Calculated properties

tetragonal La2GeWO8 [No. 82]
functional: r2SCAN meta-GGA
remark: has imaginary modes
most negative vibrational frequency of the lattice: -55 cm⁻¹
maximum phonon frequency: 932 cm⁻¹

Sc2O3, neutral vacancy on the oxygen sublattice (V_{O}), bixbyite, q = 0
functional: r2SCAN meta-GGA
remark: this method missed its lab check
energy of formation taking half the total energy of an isolated O2 molecule as the reference: 6.99 eV

tetragonal GaAgSiS4 [No. 82], magnesium-for-gallium substitution (Mg_{Ga})
functional: HSE06 hybrid DFT
remark: further charges may be stable
(-1/0) acceptor level above the valence band: 0.36 eV
(-1/0) acceptor level below the conduction band: 3.20 eV

orthorhombic LiCN [No. 62]
functional: r²SCAN shifted to the HSE06 gap
energy at which direct absorption first reaches 1 per micrometre: 7.52 eV
calculated excess of the optical onset over the energy gap: 0.21 eV
energy at which direct absorption first reaches 10 per micrometre: 7.64 eV
α at 589 nm (direct transitions only): 0.00 per μm
ideal PCE at 0.5 μm absorber thickness (direct transitions only): 0.0 %

CsCl-type GaCo, uniaxially strained by +1.2% along [001]
functional: HSE06 hybrid DFT
density of states within about 0.2 eV of the Fermi energy: 0.283 states/eV per atom
average Fermi velocity: 3.578 10⁵ m/s

Ni5Ga3 on O-terminated diamond(111)
functional: r²SCAN with HSE06 band edges
remark: this method failed its lab check
Φ_Bn: 4.12 eV
Φ_Bp: 1.18 eV

CrCo2Ni5 [Pbam]
functional: r2SCAN meta-GGA
saturation magnetic polarisation J_s: 0.47 T
spin polarisation at the Fermi level: -64 %

orthorhombic HfO2 [No. 29], chromium diffusing interstitially, polar orthorhombic, q = +3, unpaired electrons: 3
functional: HSE06 hybrid DFT
migration barrier height along [0 0 1]: 3.46 eV